Computed values

lithium phosphinate (C2/m) / r²SCAN+rVV10 / volume of the unit cell (24 atoms) 292.1 Å³
La₄Pt₂Zn₃Ag₃ (Fmm2) / HSE06 / volume of the unit cell 1143 Å³ / number of formula units Z 4